Calculated properties

LaBiO2S (space group P3m1) was studied in HSE, where its calculated E_g equals 3.49 eV.
BaY2Se4 (space group Cmcm, orthorhombic) was studied in r2SCAN+rVV10, where its calculated E_g equals 1.33 eV.
Within DD-RSH-CAM with spin-orbit coupling, V2W8Mo2O35 (space group P-1) is found to have a calculated E_g of 3.28 eV.
LiCrS2 (space group P-3m1, trigonal) (on the lattice of LiCrSe2) was studied in TPSS, where its calculated E_g equals 1.25 eV.
Within HSE, InGa2Al3Sb6 (space group P3m1) is found to have a calculated E_g of 0.62 eV.
SrAu2Al (space group Pnma) was studied in r²SCAN, where its calculated E_g equals 0.00 eV.
Within HSE, Na3Np3GeS8 (space group R-3m, rhombohedral) is found to have a calculated E_g of 0.77 eV.
Within HSE, PbBi2Po4 (space group R-3m, rhombohedral) is found to have a calculated E_g of 0.25 eV.